Simulation summary

According to WC, RuCoW (No. 44) (remark: another spin order may be lower) has a net moment of 1.25 μB per formula unit.
At the r²SCAN level, PtNi2V (No. 139) shows a net moment of 0.00 μB per formula unit.
According to r²SCAN+D4, NOF (P212121) has a net moment of 0.00 μB per formula unit.
According to r²SCAN, CrIn3O6 (No. 148) (remark: the magnetic order is undecided) has a net moment of 0.00 μB per formula unit.
According to r²SCAN, Co2FeMn (No. 123) has a net moment of 9.06 μB per formula unit.
At the r²SCAN level, Rh3Li2B2 (No. 55) shows a net moment of 0.00 μB per formula unit.
According to r²SCAN, SnAg2Sc (No. 129) has a net moment of 0.00 μB per formula unit.
According to optB86b-vdW, GaMn2Mo (No. 225) (remark: doubtful) has a net moment of 4.84 μB per formula unit.
At the HISS level, manganese diboride (No. 65) (remark: not the ground state; doubtful: it relaxed to a cell whose proportions differ from the given one's by over 8%) shows a net moment of 4.16 μB per formula unit.
According to r²SCAN, FeW2Si2 (No. 71) (remark: the magnetic order is undecided) has a net moment of 0.57 μB per formula unit.
According to r²SCAN, Sc3TlO6 (No. 206) has a net moment of 0.00 μB per formula unit.
According to r²SCAN, Bi2Pd (No. 225) has a net moment of 0.00 μB per formula unit.
According to PBEsol, Na2IrO3 (C2/m) has a net moment of 0.99 μB per formula unit.
At the PBE level, Co3FeB2 (No. 42) shows a net moment of 5.35 μB per formula unit.
According to r²SCAN, Ni2Co (No. 164) has a net moment of 3.30 μB per formula unit.
According to HSE06, Fe3Ni2 (P4/mmm) has a net moment of 10.39 μB per formula unit.